amorphous As32Te42Se26
functional: r²SCAN+rVV10
remark: a learned potential made the glass
isochoric specific heat capacity from harmonic phonons at 100 K: 0.195 J g⁻¹ K⁻¹
isochoric specific heat capacity from harmonic phonons at 150 K: 0.223 J g⁻¹ K⁻¹
isochoric specific heat capacity from harmonic phonons at 200 K: 0.235 J g⁻¹ K⁻¹
isochoric specific heat capacity from harmonic phonons at 250 K: 0.242 J g⁻¹ K⁻¹
isochoric specific heat capacity from harmonic phonons at 300 K: 0.245 J g⁻¹ K⁻¹
isochoric specific heat capacity from harmonic phonons at 400 K: 0.249 J g⁻¹ K⁻¹

Sc2BaSi3O10 (space group P21/m), Al substitutional on Si, Wyckoff site 2e at 0.43, 0.25, 0.01, growth conditions giving the lowest defect formation energy
functional: r²SCAN with HSE06 band edges
remark: further charges may be stable
defect formation energy at the valence band maximum (q = 0): 1.93 eV
defect formation energy at the valence band maximum (q = -1): 3.23 eV